Simulation summary

| compound | space group | functional | C33 [GPa] | C44 [GPa] | Hill-averaged Poisson ratio | longitudinal sound velocity vl (polycrystalline) [km s⁻¹] | transverse acoustic velocity vT in polycrystalline form [km s⁻¹] | Debye temperature (elastic) [K] |
|---|---|---|---|---|---|---|---|---|
| LiTaSe3 | R3c | PBEsol | 94.89 | 15.96 | 0.315 | 3.503 | 1.822 | 218.9 |